First-principles data

Within r2SCAN meta-GGA, Bi2PaMoO8 (Cmmm) is found to have an energy above hull of 141 meV/atom, a cohesive energy of 5.47 eV/atom, a density of 7.97 g/cm³ and a formation energy with spin-orbit coupling of -2.125 eV/atom.
Ruddlesden-Popper strontium orthotitanate (No. 139) was studied in r2SCAN meta-GGA, where its energy above hull equals 0.0 meV/atom, its cohesive energy equals 6.15 eV/atom and its density equals 5.01 g/cm³. When Sr2TiO4 (I4/mmm) is measured, the density is 4.7 g/cm³.
Within r2SCAN+rVV10, PdSiTe3 (No. 12) is found to have an energy above hull of 75 meV/atom, a cohesive energy of 3.53 eV/atom, a density of 5.77 g/cm³ and a formation energy with spin-orbit coupling of -0.169 eV/atom.
Within r2SCAN+rVV10, LiLaIn2Br6 (No. 14) is found to have an energy above hull of 55 meV/atom, a cohesive energy of 3.51 eV/atom and a density of 4.47 g/cm³.
Within r2SCAN meta-GGA, AgO (P21/c) is found to have an energy above hull of 0.0 meV/atom, a cohesive energy of 3.01 eV/atom and a density of 7.60 g/cm³. Experimentally, it has a density of 7.4 g/cm³ (pycnometer).
Ba2Fe2OS2F2 (No. 139) was studied in r2SCAN meta-GGA, where its energy above hull equals 39 meV/atom and its density equals 5.17 g/cm³.
Within r2SCAN meta-GGA, Cs3NaIrO6 (No. 167) is found to have an energy above hull of 33 meV/atom, a cohesive energy of 3.76 eV/atom, a density of 5.47 g/cm³ and a formation energy with spin-orbit coupling of -1.289 eV/atom.
Within r2SCAN+rVV10, BaNiUSe3 (No. 63) is found to have an energy above hull of 35 meV/atom, a cohesive energy of 5.11 eV/atom, a density of 7.39 g/cm³ and a formation energy with spin-orbit coupling of -1.567 eV/atom.
C14H8Br2S2 (No. 15) was studied in r2SCAN+rVV10, where its energy above hull equals 179 meV/atom, its cohesive energy equals 5.16 eV/atom and its density equals 2.15 g/cm³.
Within r2SCAN meta-GGA, Ba6HfO8 (No. 225) is found to have an energy above hull of 67 meV/atom, a cohesive energy of 5.76 eV/atom, a density of 6.03 g/cm³ and a formation energy with spin-orbit coupling of -3.002 eV/atom.
Within r2SCAN+U+rVV10, Mn3Sb2O4Br4 (No. 64) is found to have an energy above hull of 23 meV/atom, a density of 4.46 g/cm³ and a formation energy with spin-orbit coupling of -1.460 eV/atom.
Cs2RbNpBr6 (No. 14) was studied in r2SCAN+rVV10, where its energy above hull equals 28 meV/atom, its cohesive energy equals 3.63 eV/atom, its density equals 4.26 g/cm³ and its formation energy with spin-orbit coupling equals -1.984 eV/atom.